Calculated properties

C12H11BrO4S in P-1 | r2SCAN+rVV10 | mean Bader atomic volume of carbon: 9.5 Å^3 | mean Bader atomic volume of hydrogen: 6.1 Å^3 | mean Bader atomic volume of oxygen: 16.1 Å^3 | mean Bader atomic volume of sulfur: 16.1 Å^3 | mean Bader atomic volume of bromine: 35.5 Å^3
AgZn3 in Cmcm | r²SCAN | mean Bader atomic volume of silver: 17.5 Å^3 | mean Bader atomic volume of zinc: 14.0 Å^3